DFT results

1. AgMnAlTe3 [Cm]: PBEsol+U (remark: not the ground state) volume of the unit cell 368.5 Å³, number of formula units Z 2
2. platinum monosulfide (PtS) [P42/mmc]: r²SCANh volume of the conventional unit cell (Z = 2) 74.24 Å³, volume per atom 18.56 Å³
3. AlB2-type hafnium diboride [P6/mmm]: PET-OMat-S (machine-learned potential) cell volume (3 atoms) 29.86 Å³
4. Ti4RhCu3 [P4mm]: r²SCAN-L volume of the conventional unit cell (Z = 1) 116.4 Å³